formula	space group	functional	result
HfTi5N6	P-6m2	r2SCAN+SOC	unit-cell volume 118.2 Å³; number of atoms in the cell 12
LaNiCuGe2	P4/nmm	r²SCAN	cell volume V 175.0 Å³; number of atoms in the cell 10; volume per atom 17.50 Å³